[BEEF-vdW] RuPt2 (space group P-3m1): unit cell volume (3 atoms) = 45.72 Å³
[PBEsol] rhombohedral MnCuS2 (space group No. 166): unit cell volume (hexagonal axes, 12 atoms) = 188.5 Å³